According to DFT-PBEsol, V_B⁰ in tetragonal FeNb₂B₂ in P4/mbm (30 atoms/cell) has an average DOS within approximately ±0.4 eV of the Fermi level of 0.576 states/eV per atom, a spin polarization P close to the Fermi level of 32.45 %, a total spin magnetic moment of the cell of 8.106 Bohr magnetons and a highest spin magnetic moment among all atomic sites of 1.558 Bohr magnetons.
According to DFT-r2SCAN, Y7Ir2Te2 in Imm2 (+1.5% biaxial strain in the (010) plane) has an average DOS within approximately ±0.4 eV of the Fermi level of 0.744 states/eV per atom, a strain energy per atom of 4.194 meV per atom and an average in-plane normal stress (+ tensile, − compressive) of 1.625 GPa.
At the DFT (LDA) level, Ga_Sn (site 2 of 4) in monoclinic Sn₄Si₃Ge₅ in Cm (12.5% Ga substitution) shows an average DOS within approximately ±0.4 eV of the Fermi level of 0.125 states/eV per atom.
According to BLYP, v_S⁰ (next to 1 S and 1 V) in monoclinic SnVS₄ in P2₁/c (24 atoms/cell) has an average DOS within approximately ±0.4 eV of the Fermi level of 0.440 states/eV per atom, a spin polarization P close to the Fermi level of 52.74 %, a total spin magnetic moment of the cell of 4.293 Bohr magnetons and a highest spin magnetic moment among all atomic sites of 1.362 Bohr magnetons.
At the DFT-r2SCAN level, delta′-NbN in P63/mmc shows an average DOS within approximately ±0.4 eV of the Fermi level of 0.190 states/eV per atom.
At the DFT-r2SCAN level, V_Cu⁰ in tetragonal Cu₂AgPd₃ in P4/mmm (24 atoms/cell) (remark: doubtful) shows an average DOS within approximately ±0.4 eV of the Fermi level of 1.130 states/eV per atom.
According to DFT-r2SCAN, Hf_Sc in tetragonal Al₉Sc₂Mg in P4/mmm (substitution level 1/8) has an average DOS within approximately ±0.4 eV of the Fermi level of 0.359 states/eV per atom.
According to DFT-HSE06, Mo substituting for Ti in L12 TiIr3 in Pm-3m (1 in 8) has an average DOS within approximately ±0.4 eV of the Fermi level of 0.444 states/eV per atom.